Computed values

formula; space group; case; method; result
orthorhombic TaCo5; Cmmm, orthorhombic; -; r²SCAN; calculated electronic band gap E_g with SOC included 0.00 eV
hexagonal SrSb; P-62m, hexagonal; -; r²SCAN+rVV10; calculated electronic band gap E_g with SOC included 0.00 eV
monoclinic ordered In0.5Ga0.5Bi; C2/m, monoclinic; -; r²SCAN+rVV10; calculated electronic band gap E_g with SOC included 0.00 eV
rhombohedral BaPt2Au; R-3m, rhombohedral; -; r²SCAN; calculated electronic band gap E_g with SOC included 0.00 eV
monoclinic PtAu2Sn2Bi2; C2/m, monoclinic; -; HSE06; calculated electronic band gap E_g with SOC included 0.00 eV
ZrTe; P4/nmm; -; HSE06; calculated electronic band gap E_g with SOC included 0.00 eV
CdS0.636Se0.364; P6_3mc, hexagonal; random alloy; HSE06; "calculated electronic band gap E_g with SOC included 1.89 eV; calculated band gap bowing parameter 0.22 eV; E_g bowing b including spin-orbit effects 0.31 eV"
triclinic KLi2ReBr8; P-1, triclinic; -; r²SCAN+rVV10; calculated electronic band gap E_g with SOC included 0.18 eV
tetragonal LaRhPdSnSb; P4/nmm, tetragonal; -; r²SCAN; calculated electronic band gap E_g with SOC included 0.00 eV
rhombohedral La5BiAs4; R-3m, rhombohedral; -; r²SCAN+rVV10; calculated electronic band gap E_g with SOC included 0.00 eV
trigonal Sn5Te7; P-3m1, trigonal; -; HSE06; calculated electronic band gap E_g with SOC included 0.00 eV
Ce3NiPt2Pb2Sn; Amm2; -; r²SCAN; calculated electronic band gap E_g with SOC included 0.00 eV